Computed values

* GdPd2Si2 (space group I4/mmm): LDA (VWN) (remark: other calculations of this phase find no net moment) net magnetic moment 7.01 μB/formula unit
* CoAgIr (space group Imm2): PBEsol (remark: another spin order may be lower) magnetic moment 2.06 μB/formula unit
* α-Hg2MoO4 (space group C2/c): r2SCAN+D4 magnetic moment 0.00 μB per formula unit
* ZrNi4Hg (space group F-43m): r2SCAN magnetic moment 0.00 μB/formula unit
* Cd2SeS (space group I-42d): HSE06 total spin moment 0.00 μB per formula unit
* SrThV2O6 (space group P21/m): r2SCAN+U total magnetic moment 0.00 μB/formula unit
* WVN2 (space group P4/mmm): r2SCAN (remark: doubtful; another spin order may be lower) total magnetic moment 1.26 μB per formula unit
* liberite (Li2BeSiO4): PBE net magnetic moment 0.00 μB/formula unit
* double perovskite K2NaGaF6: r2SCAN0 total magnetic moment 0.00 μB/formula unit
* CsCl-type BeCo: PBE net moment 0.38 μB/formula unit
* Mg2Fe10As3P (space group C2): PBEsol (remark: another spin order may be lower) net magnetic moment 16.37 μB per formula unit
* Mn2Ge2O7 (space group C2/m): r2SCAN (remark: other calculations of this phase find no net moment) magnetic moment per formula unit 8.00 μB
* BaCu2SnS4 (space group Ama2): r2SCAN magnetic moment per formula unit 0.00 μB
* CdHg2MnS4 (space group Cm): optB88-vdW (remark: not the ground state) net magnetic moment 5.00 μB/formula unit
* La3Os3O11 (space group Pn-3): r2SCAN (remark: the magnetic order is undecided) total magnetic moment 1.00 μB/formula unit
* SiAs2S4 (space group P-421m): r2SCAN+rVV10 total spin moment per formula unit 0.00 μB